Within PET-OMAD-S+D3(BJ) (machine-learned potential), SrCaNI (space group R-3m) is found to have a volume of the conventional unit cell (hexagonal axes) of 549.8 Å³ and a number of formula units Z of 6. NaNiO2 (sodium nickelate) (space group Pmmn, No. 59) was studied in r2SCAN+rVV10, where its unit-cell volume (Z = 2) equals 76.93 Å³. InCuO (space group P-42m, No. 111) was studied in MACE-MPA-0 (machine-learned potential), where its cell volume V equals 214.7 Å³ and its number of atoms in the cell equals 12. Be7B26 (space group P1, No. 1) was studied in r2SCANh, where its unit cell volume equals 244.9 Å³ and its number of formula units Z equals 1. Ni3Pt (space group P6_3/mmc, No. 194) was studied in PBE, where its volume of the unit cell equals 97.68 Å³ and its number of formula units Z equals 2. Within optB88-vdW, Bi2CdS4 (space group C2/m) is found to have a unit-cell volume of 700.8 Å³, a number of formula units Z of 4 and a volume per atom of 25.03 Å³. half-Heusler YPdSb (space group F-43m) was studied in r2SCAN, where its volume of the unit cell (Z = 4) equals 284.2 Å³ and its volume per atom equals 23.68 Å³. Within r2SCAN+U+rVV10, β-V2O5 (space group P21/m) is found to have a conventional cell volume (14 atoms) of 156.0 Å³ and a volume per atom of 11.14 Å³. Ca3PI3 (space group I4_132, No. 214) was studied in r2SCAN+rVV10, where its unit cell volume (56 atoms) equals 1844 Å³. Within r2SCAN+D3(BJ)-ATM+SOC, K2MgSiS4 (space group I-42m, No. 121) is found to have a unit cell volume (16 atoms) of 366.9 Å³ and a volume per atom of 22.93 Å³. CeRuSi2 (space group P2_1/m, No. 11) was studied in r2SCAN, where its cell volume V equals 147.7 Å³ and its number of formula units Z equals 2. TaWN2 (space group P-6, No. 174) was studied in MS0, where its cell volume V equals 133.5 Å³, its number of formula units Z equals 3 and its volume per atom equals 11.12 Å³.